Computed values

| Compound | Symmetry | Theory | Result |
|---|---|---|---|
| NH4RbAg2Cd2I8 | P222 | r2SCAN+rVV10 | unit cell volume (Z = 1) 548.5 Å³ |
| In5PAs3Sb | R3m | GFN1-xTB (tight binding) | unit cell volume (hexagonal axes) 867.6 Å³; number of formula units Z 3 |